Simulation summary

Pd3NiTi8 (P4/mmm, no. 123) by r2SCAN → colour CIELAB (L*) 82, colour CIELAB (a*) -1, colour CIELAB (b*) 4, colour CIELAB (C*) 4
Rh2AuS4 (Fd-3m, no. 227) by r2SCAN → colour CIELAB (L*) 71, colour CIELAB (a*) -1, colour CIELAB (b*) -3, colour CIELAB (C*) 3
Ru2BaSb2 (I4/mmm, no. 139) by r2SCAN+rVV10 → colour CIELAB (L*) 74, colour CIELAB (a*) -4, colour CIELAB (b*) 12, colour CIELAB (C*) 13
Zn2ScY2 (Immm, no. 71) by r2SCAN → colour CIELAB (L*) 75, colour CIELAB (a*) 2, colour CIELAB (b*) 5, colour CIELAB (C*) 5
ZnRu2U (P4/mmm, no. 123) by r2SCAN → colour CIELAB (L*) 81, colour CIELAB (a*) 0.00, colour CIELAB (b*) 6, colour CIELAB (C*) 6
PdBa2As2 (C2/m, no. 12) by r2SCAN+rVV10 → colour CIELAB (L*) 66, colour CIELAB (a*) 1, colour CIELAB (b*) -2, colour CIELAB (C*) 2
Ga6In2Mg (P6/mmm, no. 191) by r2SCAN → colour CIELAB (L*) 96, colour CIELAB (a*) 0.00, colour CIELAB (b*) 0.00, colour CIELAB (C*) 0.00
Al3CuRh2Zr2Hf (Amm2, no. 38) by r2SCAN → colour CIELAB (L*) 80, colour CIELAB (a*) -1, colour CIELAB (b*) 2, colour CIELAB (C*) 2
Heusler GaNi2Sc by r2SCAN → colour CIELAB (L*) 76, colour CIELAB (a*) -5, colour CIELAB (b*) 10, colour CIELAB (C*) 11
AlCuPd2 (P4/mmm, no. 123) by r2SCAN → colour CIELAB (L*) 83, colour CIELAB (a*) 0.00, colour CIELAB (b*) 4, colour CIELAB (C*) 4
ordered Ba0.5Sr0.5AuGa (P-3m1, no. 164) by r2SCAN → colour CIELAB (L*) 81, colour CIELAB (a*) 0.00, colour CIELAB (b*) 3, colour CIELAB (C*) 3
GaIn4Sr (Cmcm, no. 63) by r2SCAN → colour CIELAB (L*) 89, colour CIELAB (a*) 0.00, colour CIELAB (b*) -1, colour CIELAB (C*) 1
SnHf5Ge2 (I4/mcm, no. 140) by r2SCAN → colour CIELAB (L*) 73, colour CIELAB (a*) 0.00, colour CIELAB (b*) 2, colour CIELAB (C*) 2
GaZnAuAg2 (P2_1/m, no. 11) by r2SCAN → colour CIELAB (L*) 87, colour CIELAB (a*) 0.00, colour CIELAB (b*) -1, colour CIELAB (C*) 1
SrMgAg2Al2 (P-3m1) by r2SCAN → colour CIELAB (L*) 78, colour CIELAB (a*) 3, colour CIELAB (b*) -9, colour CIELAB (C*) 9
BaAu2Al3 (Cmcm) by r2SCAN → colour CIELAB (L*) 82, colour CIELAB (a*) -1, colour CIELAB (b*) 1, colour CIELAB (C*) 2